{"formula": "Ag11CuAl12Se12S12", "sg": "No. 1", "xc": "r2SCANh", "total magnetic moment per formula unit [μB]": 0.00}
{"formula": "RuPt3Ni2", "sg": "P3m1", "xc": "PBEsol", "remark": "another spin order may be lower", "total magnetic moment per formula unit [μB]": 1.84}